DFT results

When KTaO3 (Pm-3m) is calculated with r²SCAN, the unit-cell volume (Z = 1) is 63.80 Å³. We ran r²SCAN+U on Ca2 Co1 O6 Te1 (P2<sub>1</sub>/c) and found that its unit-cell volume is 235.8 Å³, its number of formula units Z is 2 and its volume per atom is 11.79 Å³. When Al4 Bi1 In1 Sb4 (Cm) is calculated with PET-MAD-S 1.6+D3(BJ) (machine-learned potential), the cell volume V (Z = 2) is 611.6 Å³ and the volume per atom is 30.58 Å³. We ran r²SCAN on La2AlWN5 (Imm2) and found that its unit-cell volume (18 atoms) is 259.9 Å³. When Fe4 Gd7 Ge12 In1 (P4/m) is calculated with PBE+U, the unit cell volume is 473.0 Å³ and the number of atoms in the cell is 24. When fluorite-type AuGa<sub>2</sub> is calculated with WC, the cell volume V (12 atoms) is 228.3 Å³ and the volume per atom is 19.03 Å³. When 2H-SiGe is calculated with PBEsol, the volume of the conventional unit cell is 84.74 Å³ and the number of formula units Z is 2. We ran r²SCAN on Ti2NbCo9 (R-3m) and found that its cell volume V (hexagonal axes, 36 atoms) is 442.8 Å³. We ran r²SCAN on As1 Ba1 F1 Zn1 (P4/nmm) and found that its volume of the unit cell (Z = 2) is 171.4 Å³. When Ag1 Lu5 O18 Y6 (Cm) is calculated with r²SCAN, the unit cell volume is 858.0 Å³ and the number of formula units Z is 2. When Bi1 Mn3 Na3 P2 (C2/m) is calculated with r²SCAN+rVV10, the volume of the unit cell is 753.8 Å³ and the number of atoms in the cell is 36. When K1 P2 Ta1 (I-42d) is calculated with WC, the volume of the unit cell is 484.4 Å³, the number of formula units Z is 4 and the volume per atom is 30.27 Å³.